{"formula": "ordered Sc0.5Al0.5N", "sg": "#156", "xc": "DFT-LDA", "unit-cell volume (4 atoms) [Å³]": 47.66, "volume per atom [Å³]": 11.91}
{"formula": "Ca3Ni4Sn4", "sg": "#217", "xc": "r²SCAN", "unit-cell volume [Å³]": 459.8, "number of formula units Z": 2}
{"formula": "β-aluminium hydride", "xc": "r²SCAN", "unit-cell volume (64 atoms) [Å³]": 724.5, "volume per atom [Å³]": 11.32}
{"formula": "Sr2ZrTiO6", "sg": "#12", "xc": "GGA-PBEsol", "unit-cell volume [Å³]": 255.4, "number of formula units Z": 2}